Calculated properties

When Ac2NpN2Te2 [C2/m] is calculated with r²SCAN+rVV10, the bulk modulus is 65 GPa.

When ScWF6 [Fm-3m] is calculated with r2SCAN, the bulk modulus is 106 GPa.